formula; symmetry; functional; Ti RMS displacement per axis at 298 K [Å]; Ru RMS displacement per axis at 298 K [Å]; Sb RMS displacement per axis at 298 K [Å]
Ti2Ru3Sb2; R3m; DFT (r2SCAN); 0.065; 0.057; 0.060